Calculated properties

compound  space group  system  functional  remark  result
LaMnF7  P21/c  -  r2SCAN+U  -  Mn quadrupolar coupling constant CQ (absolute value) 2.55 MHz; Mn NQR frequency ν_NQR (highest line) 0.737 MHz
MgSb2H2F14  Pnma, no. 62  -  r2SCAN+SOC  -  valence-band spin splitting 0.00 meV; coefficient α of the SOC-induced valence-band spin splitting 0.00 eV Å; conduction-electron spin splitting 0.00 meV; conduction band spin splitting parameter αc 0.00 eV Å
TiW3N4  C2, no. 5  -  r2SCAN meta-GGA  -  shear modulus μ 228 GPa; Young's modulus (Y) 569 GPa
I4/mmm TiH2(112) on I-42d AgGaTe2(110)  -  -  r2SCAN+rVV10 with HSE06 band edges  this method failed a lab check: a barrier's change between two metals on one substrate  electron injection barrier 0.361 eV; hole injection barrier 0.698 eV
Mg4PdPt2  R-3m  -  HSE06 hybrid DFT  without LO-TO splitting  ω_max(Γ) 303 1/cm
4H-SiC  P63mc  N on C's site next to interstitial H  r2SCAN meta-GGA  -  complex binding energy (positive = bound) for N_C^+1 + H_i^+1 → (N_C-H_i)^+2 -0.43 eV; complex binding energy (positive = bound) for N_C^+1 + H_i^-1 → (N_C-H_i)^0 0.74 eV
Na3ZnB5O10  P2_1/c, no. 14  -  HSE06 hybrid DFT  -  calculated bandgap 6.3 eV
Zr2SeS2  C2/m  -  HSE06 hybrid DFT  -  calculated bandgap 0.0 eV
rhombohedral aluminum carbide  -  +1.8% [0001]/[11-20] shear strain  HSE06 hybrid DFT  -  minimum optical phonon frequency ω_min at the Γ point (imaginary modes negative) 175.6 1/cm
Cu6FeGeSe8  F-43m, no. 216  -  r2SCAN meta-GGA  -  C11 86.1 GPa; C12 64.4 GPa; C44 25.5 GPa
Mg2Ni3As  P6_3/mmc, no. 194  -  r2SCAN meta-GGA  -  reflectance at 450 nm 49 %; reflectance at 550 nm 51 %; reflectance at 633 nm 51 %; reflectance at 650 nm 51 %
TiMnCoSi  F-43m, no. 216  -  r2SCAN meta-GGA  -  ∂Eg/∂p 6.0 meV/GPa; calculated bandgap volume deformation potential αV -1.45 eV; calculated logarithmic volume derivative of the minimum direct bandgap -0.76 eV; bulk modulus 239 GPa
VMo  Fd-3m  (111) surface, 10.5 Å film  PET-OMat-S (machine-learned potential)  -  specific surface energy 3.0 J m⁻²
IrIn3  Pnma, no. 62  (100)-oriented surface, In-terminated, with Ir beneath  r2SCAN meta-GGA  -  specific surface energy 0.9 J m⁻²
Co3TeO8  P6_3mc, no. 186  -  r2SCAN+U shifted to the HSE06 gap  -  calculated E_onset − Eg 0.22 eV; direct absorption edge (α = 10 μm⁻¹) 1.80 eV; α_direct at λ = 589 nm 22 per μm; limiting efficiency of a 0.5-micrometre-thick solar cell based on the direct absorption spectrum 22.6 %
In2Bi  Cmcm, no. 63  -  r2SCAN+rVV10  -  occupied Bi 6p band center relative to the Fermi level -2.84 eV
CuNiAl12  R-3  -0.5% uniaxial strain along [11-20]  DFT (PBEsol)  -  density of states within about 0.4 eV of the Fermi energy 0.398 states/eV per atom; strain energy 0.153 meV per atom; tension-positive uniaxial stress -0.691 GPa
Na2CaPbO4  P2/m, no. 10  -  r2SCAN meta-GGA  -  avg. Bader vol. (Na) 8.3 Å3; avg. Bader vol. (Ca) 11.3 Å3; avg. Bader vol. (Pb) 14.6 Å3; avg. Bader vol. (O) 16.2 Å3
SrHg2O2Cl2  P2_1/c, no. 14  missing oxygen atom, Wyckoff 4e, x = 0.15, y = 0.68, z = 0.73  r2SCAN with HSE06 band edges  further charges may be stable  zero-phonon line (ZPL) for hole capture at q = +1 1.79 eV; reorganisation energy λ for hole capture by a centre of charge +1 1.63 eV
melt-quenched amorphous Hf–Y–Al–O (16.5 at.% Hf, 10.3 at.% Y, 9.9 at.% Al and 63.3 at.% O)  -  -  r2SCAN+rVV10  a learned potential made the glass; this method failed its lab check; its conductivities tend to be low  Allen–Feldman thermal conductivity κAF at T = 100 K 0.409 W/(m K); Allen–Feldman thermal conductivity κAF at T = 150 K 0.573 W/(m K); Allen–Feldman thermal conductivity κAF at T = 200 K 0.696 W/(m K); Allen–Feldman thermal conductivity κAF at T = 250 K 0.785 W/(m K); Allen–Feldman thermal conductivity κAF at T = 400 K 0.930 W/(m K); Allen–Feldman thermal conductivity κAF at T = 500 K 0.975 W/(m K)
ordered Ta0.5Nb0.5Au  Pmma, no. 51  -  r2SCAN meta-GGA  -  unscreened Drude plasma energy 6.17 eV; lowest of the three principal unscreened plasma energies 4.91 eV; lowest plasmon frequency 13.53 eV; plasmonic figure of merit −ε′/ε″ at 633 nm 0.07; solar absorptivity of the opaque material 36 %; visible light transmission (VLT) through a 10 nm film 20 %
NbCoGa2  P4/mmm, no. 123  in the unit cell of VCoGa2  DFT (PBEsol)  -  minimum optical phonon frequency ω_min at the Γ point (imaginary modes negative) 148.6 1/cm
TlYS2  R-3m, no. 166  (0001)-oriented surface, alternate slab termination  r2SCAN+rVV10  may be polar  specific surface energy 0.9 J m⁻²
LiBaF3  Pm-3m  at 300 K  r2SCAN meta-GGA  -  median phonon mean free path for heat conduction 5.4 nm; median speed of heat-carrying phonons 2.5 km s⁻¹; thermal-conductivity-weighted median phonon lifetime 2.3 ps
PdCu4  P4_2/m, no. 84  -  r2SCAN meta-GGA  -  EFG tensor eigenvalue Vzz for Pd 1.57 ×10²¹ V/m²; η of the EFG at Pd 0.94; Pd quadrupolar coupling constant CQ (absolute value) 25.0 MHz; Pd NQR frequency ν_NQR (highest line) 6.69 MHz
tungsten disulfide  P-6m2, no. 187  nitrogen dopant on a sulfur site, 2h (1/3, 2/3, z) site with z = 0.08  r2SCAN+rVV10 with HSE06 band edges  further charges may be stable  N_unpaired (q = 0) 1; N_unpaired (q = -1) 0.00
Ti3BBi  Cmcm, no. 63  -  r2SCAN meta-GGA  -  formation energy per atom -0.4 eV/atom
CsCeSe2  P6_3/mmc, no. 194  -  r2SCAN+rVV10  -  per-atom electron population of the occupied Cs(5p) states 6.0; Cs 5p-band center vs. VBM (occupied states) -9.40 eV; per-atom electron population of the occupied Ce(5d) states 1.7; per-atom electron population of the occupied Ce(4f) states 1.2; Ce 4f-band center vs. VBM (occupied states) -0.24 eV; per-atom electron population of the occupied Se(4p) states 4.8
TlRe3Se4Cl2  P-1, no. 2  missing thallium atom, at the allowed chemical potentials that minimize its formation energy  r2SCAN+rVV10 with HSE06 band edges  further charges may be stable  formation energy at the VBM for charge state -1 0.98 eV
Y3Mg2Zn2  C2/m, no. 12  -  r2SCAN meta-GGA  -  C46 2.3 GPa
Ca2RhHfO6  P2_1/c, no. 14  -  r2SCAN meta-GGA  -  average Bader charge of Ca 1.60 e; average Bader charge of Rh 1.66 e; average Bader charge of Hf 2.64 e; average Bader charge of O -1.25 e
NiCu3  Pm-3m  -  r2SCAN meta-GGA  -  mean coefficient of linear thermal expansion at 1000 K 14.6 ppm/K